Simulation summary

BEEF-vdW predicts that Rb2K2HgP2 [R-3m] has a formation energy of -0.34 eV per atom.
r²SCAN predicts that Zn3InGa3 [P63/mmc, #194] has a formation energy of 0.09 eV per atom.
r²SCAN gives Ra4Zr3O10 [I4/mmm, #139] a formation energy of -3.42 eV per atom.
PBEsol gives La2Ag3Sn6 [I4mm] a formation energy of -0.43 eV per atom.
r2SCAN+rVV10 predicts that Ba2PdZrSe5 [Cmc21, #36] has a formation energy of -1.59 eV per atom.
BLYP gives Cs2In2(Te4O10)(TeO3)2 [P-1, #2] a formation energy of -1.25 eV per atom.
r²SCAN predicts that SrYOsO6 [P-31c, #163] has a formation energy of -2.32 eV per atom.
vdW-DF-C09 predicts that Ba3RuO5 [Immm] (remark: doubtful: it includes the strain energy of another functional's geometry) has a formation energy of -2.60 eV per atom.